Calculated properties

Calculations on MgGa4Al3 in Pmma with r²SCAN yield an absorption of a small sphere in water (400 to 700 nm) of 2.2 μm²/μm³ and an absorption of a small sphere in water (700 to 1350 nm) of 0.65 μm²/μm³.